DFT results

Crystal, Space group, Case, Functional, Result
triclinic Li3Mn3Ti2O10, #2, -, "r2SCAN+U with the gap of HSE06, with independent particles", film's extinction coefficient k at 365 nm 0.20; film's refractive index n at 365 nm 2.41
tetragonal ScPd8, #139, -, r²SCAN, unscreened plasma energy of free electrons 5.09 eV; least unscreened plasma energy over polarisations 5.03 eV; lowest plasmon 8.42 eV; plasmonic quality −ε1/ε2 at 633 nm 0.45; sunlight absorbed by an opaque piece 34 %; daylight through a 10 nm film 26 %
tetragonal Co2RuIr, #119, -, r2SCAN with spin–orbit coupling, magnetic anisotropy constant -7.26 MJ/m³; magnetic anisotropy energy -1.1 meV per magnetic atom; spin magnetisation 0.95 T
hexagonal CaPtP(11-20) surface, #187, 16.1 Å thick film, r²SCAN, work function 3.89 eV